monoclinic NiPtPd8Bi2 (C2/m)
functional: PBEsol
theoretical band gap: 0.00 eV

tetragonal Ba2ScO3F (P4/nmm), uniaxially strained by -0.8% along [001]
functional: HSE06
theoretical band gap: 5.06 eV

triclinic Cr2Ti6O15 (P-1)
functional: HSE06
theoretical band gap: 2.79 eV

tetragonal CuNiS2 (I-42d)
functional: HSE06
theoretical band gap: 0.62 eV

monoclinic LaCN2Cl (P21/m)
functional: HSE06@PBE
theoretical band gap: 5.33 eV

monoclinic AgCuSe6 (C2/m), (100)-plane biaxial strain: +2%, cell clamped out of plane
functional: vdW-DF2
theoretical band gap: 0.00 eV

monoclinic K2ZnNp3O12 (C2/m)
functional: HSE06
theoretical band gap: 2.84 eV

monoclinic cerium phosphate
functional: revTPSS
theoretical band gap: 0.41 eV

tetragonal Rb2NbCl6 (I4/mmm)
functional: HSE06
theoretical band gap: 1.58 eV

tetragonal FeNiPd (I4mm)
functional: HSE06
theoretical band gap: 0.00 eV

rhombohedral Cs3Tb2Br9 (R-3c)
functional: HSE06
remark: 4f levels left out
theoretical band gap: 5.11 eV

rhombohedral HfNb2Si2C5 (R3m)
functional: r²SCAN+SOC
theoretical band gap: 0.00 eV

Hf6CoPd2 (Amm2), (010) surface, 6.9 Å film
functional: HSEsol
theoretical band gap: 0.00 eV

MgCd4O5 (I4/m)
functional: r2SCAN
theoretical band gap: 0.48 eV

tetragonal ZrNb2N (P4/nmm)
functional: r2SCAN
theoretical band gap: 0.00 eV

rhombohedral CdHf(BO3)2 (R-3)
functional: HSE06
theoretical band gap: 5.72 eV

tetragonal CsAgC2 (P42/mmc)
functional: evGW0@r²SCAN
theoretical band gap: 4.46 eV

rhombohedral Ag2PtF6 (R-3), shear strain of +2.25% between the [1-100] and [0001] directions
functional: DD-r²SCANH
theoretical band gap: 6.20 eV

monoclinic Cd2Zr3O8 (C2/m), uniaxial strain ∥ [001]: -2.4%, transverse dimensions constant
functional: LDA
theoretical band gap: 3.23 eV

Cs2HfSeS2 (Cmcm)
functional: r²SCAN+rVV10
theoretical band gap: 2.23 eV

MoN2 (P63/mmc), at 20 GPa
functional: mBEEF
theoretical band gap: 1.30 eV

tetragonal BaRh2Zn2 (I4/mmm)
functional: r2SCAN
theoretical band gap: 0.00 eV

tetragonal Li2GaBS4 (I-4)
functional: HSE06
theoretical band gap: 4.04 eV

Rb2CuBrCl3 (Aea2)
functional: HSE06
theoretical band gap: 2.44 eV

TeAsI (P3m1)
functional: TASK
theoretical band gap: 1.47 eV

tetragonal Sr3In2O6 (I4/mmm)
functional: GW (G₀W₀@r²SCAN)
theoretical band gap: 2.82 eV

monoclinic Na3WF8 (C2/c)
functional: r²SCAN+U
theoretical band gap: 3.74 eV

rhombohedral LuYN2 (R-3m)
functional: HSE06
theoretical band gap: 0.97 eV

trigonal PtMo2Se4Te2 (P3m1)
functional: r²SCAN+rVV10
theoretical band gap: 0.00 eV

CsVI3 (P63/mmc)
functional: r²SCAN+rVV10
theoretical band gap: 2.17 eV

tetragonal Ti2Ni9Ga (P4/mmm)
functional: r2SCAN
theoretical band gap: 0.00 eV

CaRhCoP2 (I-4m2), (100) surface, 5.8 Å film
functional: HSE06
theoretical band gap: 0.00 eV